Simulation summary

r²SCAN gives IrNbPtTa₅ [Pmm2] a unit-cell volume of 137.1 Å³ and a number of atoms in the cell of 8. PET-OMat-S (machine-learned potential) gives AlCo₄Fe₂Ge [P4/nmm] a conventional cell volume of 186.7 Å³, a number of atoms in the cell of 16 and a volume per atom of 11.67 Å³. r²SCAN gives K2TaBiO6 [Fm-3m] a unit-cell volume of 539.8 Å³, a number of formula units Z of 4 and a volume per atom of 13.50 Å³. GGA-PBEsol gives Hg₂MgSTe₂ [P3m1] a volume of the unit cell (Z = 1) of 184.7 Å³.